First-principles data

When delafossite ScAgO2 is calculated with r2SCAN, the conventional cell volume (hexagonal axes, 12 atoms) is 166.5 Å³ and the volume per atom is 13.87 Å³.
We ran PBE on ordered SnS0.5Se0.5 (R-3m) and found that its cell volume (hexagonal axes) is 316.6 Å³ and its number of atoms in the cell is 12.
We ran HSE06 on Li4Si2S5O (Cm) and found that its cell volume is 431.9 Å³, its number of atoms in the cell is 24 and its volume per atom is 18.00 Å³.
We ran MACE-MPA-0+D3(BJ) (machine-learned potential) on MgCd3Te2Se2 (Cmm2) and found that its unit cell volume is 499.6 Å³ and its number of formula units Z is 2.